Formula & Symmetry & Method & Remark & Result \\
\hline
Er3AsS2 & P-3m1 & r2SCAN meta-GGA & 4f moments left out & magnetic moment 0.00 μB/formula unit \\
sodalite-type Cd4Al6O12S & - & r2SCAN meta-GGA & - & total magnetic moment 0.00 μB per formula unit \\
MnFeCo3Ni3 & P4mm & optB88-vdW & another spin order may be lower & net moment 10.41 μB per formula unit \\
CrMoPt8 & P4/m & r²SCAN+rVV10 & another spin order may be lower & net magnetic moment per formula unit 2.02 μB \\
ZrTa5C5 & C2/m & r2SCAN meta-GGA & - & net moment 0.00 μB per formula unit \\
Ho2NBr3 & C2/m & optB86b-vdW & 4f moments left out & magnetic moment 0.00 μB/formula unit \\
Ta18WGe11 & C2 & r2SCAN meta-GGA & - & net moment per formula unit 0.00 μB \\
Zr2N2Po & P6_3/mmc & r2SCAN meta-GGA & - & net moment 0.00 μB per formula unit \\
CsIO3 & R3m & r²SCAN+rVV10 & - & net moment 0.00 μB per formula unit \\
Ag32Zr8Se31S & Cm & HSEsol & - & net moment 0.00 μB per formula unit \\
LaCrO3 & Imma & vdW-DF-C09 & - & magnetic moment 0.00 μB per formula unit \\
Cs2Lu4MgTe8 & Pmma & r²SCAN+rVV10 & - & total spin moment 0.00 μB per formula unit \\
Pt6Si5 & P2_1/m & r2SCAN meta-GGA & - & net moment 0.00 μB/formula unit \\
Heusler TiCo2Al & - & r²SCAN+SOC & - & total magnetic moment 1.00 μB/formula unit \\
NaZnSb & P6_3mc & r²SCAN+rVV10 & - & net magnetic moment per formula unit 0.00 μB \\
Ti3VZn2 & Cmmm & r2SCAN meta-GGA & - & total spin moment per formula unit 0.00 μB \\